FrGaGe in P-6m2
functional: r2SCAN meta-GGA
energy above the ground-state hull: 0.0 meV atom⁻¹
electronic DOS g(EF): 0.016 per eV per atom
bare Sommerfeld coefficient: 0.12 mJ/(mol K²)
volumetric mass density: 6.04 g/cm^3
heat of formation with spin-orbit effects included: -0.205 eV per atom

tetragonal Ba₅SbP₂ in I4/mcm, No. 140
functional: r2SCAN+rVV10
energy above the ground-state hull: 0.0 meV atom⁻¹
cohesive energy Ec: 3.86 eV per atom
electronic DOS g(EF): 0.09 per eV per atom
bare Sommerfeld coefficient: 1.68 mJ/(mol K²)
volumetric mass density: 4.82 g/cm^3
heat of formation with spin-orbit effects included: -1.236 eV per atom

PrNi in Cmcm
functional: r2SCAN, quasi-harmonic to first order, at constant pressure, with the electrons' part, if any
heat capacity at constant pressure at 300 K (r2SCAN): 50.8 J/(mol K)

Au3TaS4 in P-43m
functional: GGA-PBEsol
lowest optical-branch frequency at the BZ center (negative for an imaginary mode): 29.22 cm⁻¹
coefficient of linear expansion at 300 K averaged over the three principal axes: 10.32 ppm/°C
Grüneisen coefficient at a temperature of 300 K: 0.849
heat capacity at constant pressure (300 K): 185.28 J/(mol K)
entropy S at T = 298.15 K: 311.84 J/(mol K)
optical birefringence (extraordinary minus ordinary): 0.000

tetragonal MoWHfTa in P4mm, No. 99
functional: PBEsol+DMFT
electronic heat capacity coefficient: 11.864 mJ/(mol K²)

rhombohedral ordered Y₂Se₀.₂₅S₀.₇₅ in R3̄m, No. 166
functional: r2SCAN+rVV10
energy above the ground-state hull: 51 meV atom⁻¹
cohesive energy Ec: 5.34 eV per atom
electronic DOS g(EF): 0.56 per eV per atom
bare Sommerfeld coefficient: 3.96 mJ/(mol K²)
volumetric mass density: 4.67 g/cm^3

BaGa2Sn2 in I4/mmm
functional: r2SCAN meta-GGA
energy above the ground-state hull: 52 meV atom⁻¹
cohesive energy Ec: 3.26 eV per atom
electronic DOS g(EF): 0.35 per eV per atom
bare Sommerfeld coefficient: 4.10 mJ/(mol K²)
volumetric mass density: 6.17 g/cm^3
heat of formation with spin-orbit effects included: -0.411 eV per atom

MgZrAuAg in F-43m
functional: PET-OMAD-S (machine-learned potential)
lowest optical-branch frequency at the BZ center (negative for an imaginary mode): 77.38 cm⁻¹
coefficient of linear expansion at 300 K averaged over the three principal axes: 13.77 ppm/°C
Grüneisen coefficient at a temperature of 300 K: 2.052
heat capacity at constant pressure (300 K): 97.92 J/(mol K)
entropy S at T = 298.15 K: 163.48 J/(mol K)